Calculated properties

Q: What does r²SCAN give for Zn₄NbTi (space group Pmmm)?
A: The theoretical band gap is 0.00 eV.

Q: What does r²SCAN with HSE06 band edges give for Ga on La's site in La2GaN3 (space group C2/c) (site 8f at 0.24 0.21 0.85, in equilibrium with the phases into which the crystal would decompose)?
A: The formation energy for EF in the middle of the band gap is 2.23 eV.

Q: What does r²SCAN give for a neutral Ga vacancy (site 1 of 5) in Ga5Al3P5As3 (space group P1) (32-atom cell)?
A: The mean radial displacement of the defect's first coordination shell (positive outward) is 0.067 Å and the maximum host-atom displacement Δr_max is 0.545 Å.

Task: estimate the r²SCAN result for Pd₅Fe (space group Cmmm).
Answer: pressure coefficient of the highest-frequency mode 2.9 cm-1/GPa, −∂ln ν/∂ln V for the topmost phonon mode 2.47, lowest mode Grüneisen constant from 50 cm-1 upwards 2.19 and B0 185 GPa

Q: What does r²SCAN give for Ag₂Mg₅La (space group Immm)?
A: The ε″ (interband, 0.5 eV) is 83, the ε″ (interband, 0.75 eV) is 50, the ε″ (interband, 1 eV) is 28, the ε″ (interband, 1.25 eV) is 26, the ε″ (interband, 1.5 eV) is 22 and the ε″ (interband, 2 eV) is 11.

Q: What does r²SCAN give for CdPb3S3Se (space group Pmmm)?
A: The lowest zone-centre optic mode frequency (negative when imaginary) is -29.62 cm⁻¹.

Task: estimate the r²SCAN result for MnLaBaN₄ (space group P2₁/m).
Answer: hull distance 36 meV/atom, cohesive energy 4.97 eV atom⁻¹ and mass density 5.44 g/cc

Task: estimate the GW (G0W0@r²SCAN) result for ScCuSe₂ (space group C2/m).
Answer: theoretical band gap 1.56 eV

Task: estimate the r²SCAN result for CoFe₅Hf₆ (space group Immm).
Answer: shortest Hf–Fe distance 2.70 Å and shortest Hf–Co distance 2.73 Å

Task: estimate the r²SCAN result for RhCa₂O₄ (space group Pbam).
Answer: D(EF) 0.20 per eV per atom

Q: What does r²SCAN+rVV10 give for C2/m Ta2Te3(20-1) on P-4m2 AlInAs2(100) [zincblende (110)] (remark: this method failed a lab check: work of separation)?
A: The work per unit area to separate the interface into two free surfaces is 0.255 J m⁻².

Q: What does r²SCAN+U+rVV10 give for MnICl (space group P2₁/c)?
A: The cell volume per atom is 29.4 Å³ per atom.

Task: estimate the r²SCAN+rVV10 with HSE06 band edges result for a thallium antisite on the copper site in Ta₂Cu₃Tl₃S₈ (space group C2) (site 4c at 0.13 0.25 0.68, in the growth that favours it most) (remark: further charges may be stable).
Answer: E_f(q = +2, EF = E_VBM) 0.59 eV and E_f(q = 0, EF = E_VBM) 1.31 eV

Task: estimate the HSE result for the boron-silicon pair (B_Si–Si_N) in beta-Si₃N₄ (remark: B_Si–Si_N can rearrange into a lower defect).
Answer: binding energy of the complex (B_Si× + Si_N•• -> (B_Si-Si_N)••, energy cost of separating the pair) 3.90 eV and binding energy of the complex (B_Si× + Si_N• -> (B_Si-Si_N)•, energy cost of separating the pair) 2.60 eV

Q: What does r²SCAN give for Hg₃Cs₄F₁₀ (space group I4/mmm)?
A: The electron density-of-states effective mass is 0.55 mₑ, the effective density of states for electrons at T = 300 K is 1e+19 cm⁻³, the energy separation to the next conduction band is 0.76 eV, the hole effective mass is 1.5 mₑ, the DOS effective mass m*_DOS (holes) is 5.6 mₑ and the effective density of states for holes at T = 300 K is 3.3e+20 cm⁻³.

Task: estimate the GGA-PBEsol result for CaKRbH₄ (space group I4mm) (+1.8% shear strain between [001] and [100]).
Answer: lowest zone-centre optic mode frequency (negative when imaginary) 65.26 cm⁻¹, mean electronic dielectric constant ε∞ 3.071 and directionally averaged long-wavelength refractive index 1.752

Q: What does r²SCAN give for SnBe₂SiP₄ (space group I-4)?
A: The temperature derivative of the conduction band minimum energy at 300 K without thermal expansion is -0.11 meV/K, the ZPR_c at fixed lattice constants is -39 meV and the phonon-induced CBM shift at T = 300 K in a fixed cell is -58 meV.

Q: What does r²SCAN+U give for RbLi2PuCl6 (space group R-3)?
A: The magnitude of the Pu spin magnetic moment with spin-orbit coupling is 4.56 μB and the spin contribution to the total magnetic moment with SOC is 4.86 μB per formula unit.

Q: What does r²SCAN give for NpBa₂Li₂S₅ (space group C2/m)?
A: The cell volume per atom is 24.6 Å³ per atom.

Task: estimate the r²SCAN+rVV10 result for WMo3Te2Se4S2 (space group P3m1).
Answer: modulus of rigidity (G) 34.5 GPa, tensile modulus 84.4 GPa, ν 0.22, mass density 7.26 g/cc, bulk modulus B 39.7 GPa and universal elastic anisotropy index 3.6

Task: estimate the HSE06 + SOC result for holes in Ag2Zn2TeO6 (space group C2/m).
Answer: S (300 K, doping 1e+18 cm⁻³) 617 μV/K, S (300 K, doping 1e+19 cm⁻³) 419 μV/K, S (300 K, doping 1e+20 cm⁻³) 224 μV/K and S (300 K, doping 1e+21 cm⁻³) 66 μV/K

Q: What does PET-OMat-S (machine-learned potential) give for Sn₃Ge₂Si₇ (space group Cm) (+2.4% uniaxial strain along [001], other dimensions held)?
A: The total energy per atom referenced to zero strain is 4.282 meV/atom and the longitudinal stress in uniaxial tension (+) or compression (−) is 2.361 GPa.

Task: estimate the HSE result for BaSbO₃ (space group C2/m).
Answer: cell volume per atom 15.1 Å³ per atom

Q: What does r²SCAN give for Ga₂PdY (space group Cmcm)?
A: The bulk modulus K is 107 GPa.

Q: What does r²SCAN+U give for LaNiO₄ (space group P-1)?
A: The antiferromagnetic transition temperature is 16 K, the mean-field ordering temperature is 21 K, the θCW is -17 K, the spin wave (SW) bandwidth WSW is 14 meV, the maximum magnon velocity is 5.7 km/s and the slowest magnon speed is 3.6 km/s.

Q: What does r²SCAN give for PdCa₂SrN (space group P4/mmm)?
A: The cell volume per atom is 23.5 Å³ per atom.

Task: estimate the GGA-PBEsol result for neutral hydrogen in an interstitial position in Sc₅Ge₃ (space group Fmmm) (32-atom cell).
Answer: near-Fermi-level density of states (DOS, window half-width ≈ 0.4 eV) 1.026 states/eV per atom

Q: What does r²SCAN+rVV10 give for PtCs₃O₂ (space group Pnnm)?
A: The theoretical min. direct gap is 0.34 eV and the theoretical Eg^SOC is 0.25 eV.

Q: What does r²SCAN with HSE06 band edges give for magnesium incorporated on the aluminum sublattice in AlLa₃O₆ (space group Cmc2₁)?
A: The ZPL of the conduction-band-to-defect transition (initial charge state 0) is 4.83 eV, the Franck–Condon shift for electron capture at charge 0 is 1.41 eV, the avg. phonon energy (e⁻ capture at q = 0) is 49 meV, the Huang–Rhys factor (lower bound) for electron capture in the 0 charge state is 28.5, the classical activation energy for non-radiative electron capture by a centre of charge 0 is 2.08 eV and the PL peak position for radiative electron capture by the 0 charge state is 3.42 eV.

Task: estimate the r²SCAN result for ZrMn11B (space group P1).
Answer: theoretical band gap 0.00 eV

Task: estimate the HSE result for SrPd2S4 (space group P21/m).
Answer: high-frequency dielectric constant ε∞ 7.84, real part of the refractive index 2.80, optical birefringence 0.275, reflectivity below the band gap 0.224 and clamped-ion polarisability 24.7 Å³ per formula unit

Task: estimate the r²SCAN+U result for triplite LiFeSO₄F.
Answer: maximum local magnetic moment 3.38 μB, magnetic polarization J 0.00 T and energy change from FM to the most stable non-FM ordering -4 meV per magnetic atom